First-principles data

* Ag3Sc3ZrS8 [R-3m], holes: r2SCAN+SOC Seebeck coefficient at 900 K (doping 1e+18 per cm³) 744 μV/K, Seebeck coefficient at 900 K (doping 1e+19 per cm³) 549 μV/K, Seebeck coefficient at 900 K (doping 1e+20 per cm³) 351 μV/K, Seebeck coefficient at 900 K (doping 1e+21 per cm³) 156 μV/K
* K4AsH [C2/c]: HSE06 calculated least direct gap 1.20 eV, calculated band gap with spin-orbit coupling 1.10 eV
* Ba2Pd2Bi3 [Cmcm]: r2SCAN+rVV10 absorption of a small sphere in water (400 to 700 nm) 18 μm²/μm³, absorption of a small sphere in water (700 to 1350 nm) 7.0 μm²/μm³
* Y6As5F [C2/m]: HSE06 calculated band gap 0.00 eV
* PdZn2Al6 [Immm]: r²SCAN volume 17.1 Å³ per atom
* LiVTe3O12 [P2]: r²SCAN distance to the next valence band 0.23 eV
* chalcopyrite AgAlSe2 [I-42d], -1% uniaxial strain along [100]: DD-RSH-CAM calculated smallest direct gap 2.827 eV [experiment: unstrained AgAlSe2 (chalcopyrite, I-42d): band gap 2.55 eV]
* Zr2Tc [Cmcm]: r²SCAN interband ε2 (3 eV) 23, interband ε2 (5 eV) 12
* monoclinic LaTaO4, magnesium substituting for lanthanum (MgLa), in the growth that favours it most: r2SCAN with HSE06 band edges (remark: further charges may be stable) formation energy with Fermi level at valence band top (charge +1) 1.50 eV, formation energy with Fermi level at valence band top (charge -1) 3.52 eV
* Fe5Co6Al [Immm], (0 0 1) surface: r²SCAN surface energy 2.56 J/m²
* Ta5W2 [R-3m]: PBEsol elastic constant C33 379.9 GPa, elastic constant C44 77.47 GPa, Poisson's ratio (Hill average) 0.346, longitudinal speed of sound in a polycrystal 4.406 km/s, transverse speed of sound in a polycrystal 2.140 km/s, elastic Debye temperature 278.5 K
* Cr3AlB4 [Pmmm]: r²SCAN log moment slope with log volume 4.48, hydrostatic bulk modulus 221 GPa
* MnNi9Cu2 [P4/mmm]: r²SCAN volume 10.8 Å³ per atom
* Nb2Pd8Ge [Immm]: r²SCAN mean Bader basin volume (Nb) 13.0 Å³, mean Bader basin volume (Pd) 16.8 Å³, mean Bader basin volume (Ge) 12.3 Å³
* Zr3NiSb7 [Pnma]: r²SCAN states at Fermi level with spin-orbit coupling 0.27 per eV per atom
* V2MoTe6 [C2/m]: r2SCAN+rVV10 states at the Fermi level per eV per atom of its element (V 3d) 0.31, states at the Fermi level per eV per atom of its element (Mo 4d) 0.35, states at the Fermi level per eV per atom of its element (Te 5s) 0.002, states at the Fermi level per eV per atom of its element (Te 5p) 0.10
* HfZrPt6 [P6_3/mmc]: r²SCAN mean interband ε2 from 800 to 2500 nm 22
* Ni5Zn [P-62m]: r²SCAN unscreened plasma energy of free electrons 5.49 eV, least unscreened plasma energy over polarisations 5.13 eV, lowest plasmon 13.35 eV, plasmonic quality −ε1/ε2 at 633 nm 0.69, sunlight absorbed by an opaque piece 30 %, daylight through a 10 nm film 25 %
* KTl2NdBr6 [R3]: r2SCAN+rVV10 hole mass (in the ab plane) 3.0 m_e, hole mass (along c) 18 m_e
* kukharenkoite-(Ce) (Ba2Ce(CO3)3F): r2SCAN+U electron density of states mass 19 m_e, effective density of conduction states at 300 K 2.1e+21 per cm³, distance to the next conduction band of its spin 0.00 eV, distance to the conduction bottom of the other spin 0.88 eV, hole density of states mass 26 m_e, effective density of valence states at 300 K 3.4e+21 per cm³
* Na2UF8 [I4/mmm]: r²SCAN net moment 0.00 μB per atom
* NaCl-type SrTe: vdW-DF2 volume 40.1 Å³ per atom
* NbPdSi [Pnma], +2% uniaxial strain along [100]: r²SCAN density of states within about 0.4 eV of the Fermi level 0.518 states/eV per atom, energy relative to the unstrained cell 3.486 meV/atom, uniaxial stress, positive in tension 3.688 GPa
* Fe79B11Si10 metallic glass: r²SCAN (remark: a learned potential made the glass) density 7.16 g/cm³